Simulation summary

Compound & Space group & Theory & Energy offset between the first and second valence bands [eV] \\
\hline
monoclinic ordered AgInTe$_{0.5}$S$_{1.5}$ & C2 & r2SCAN+rVV10 & 0.07 \\
MgBe2P2 & P-3m1 & r2SCAN meta-GGA & 0.00 \\
trigonal K$_{2}$Ca$_{2}$Ge$_{2}$O$_{7}$ & P$\bar{3}$1m & r2SCAN meta-GGA & 0.00 \\
CdCON2H4Cl2 & P-1 & r2SCAN+rVV10 & 0.01 \\
LiAgAl2Se4 & I-4 & r2SCAN meta-GGA & 0.12 \\
monoclinic RbKSiSe$_{3}$ & C2/m & r2SCAN+rVV10 & 0.17 \\
monoclinic lithium aluminum tetrafluoride (LiAlF$_{4}$) & C2/c & r2SCAN meta-GGA & 0.17 \\
monoclinic BeGaF$_{5}$ & C2/c & r2SCAN meta-GGA & 0.09 \\
trigonal NaLi$_{2}$LaP$_{2}$ & P$\bar{3}$m1 & r2SCAN meta-GGA & 0.06 \\
orthorhombic Sc$_{3}$SbO$_{7}$ & C222$_{1}$ & r2SCAN meta-GGA & 0.23 \\
half-Heusler ZrRhSb & - & r2SCAN meta-GGA & 0.00 \\
tetragonal K$_{2}$LiReO$_{4}$ & I$\bar{4}$ & r2SCAN meta-GGA & 2.34 \\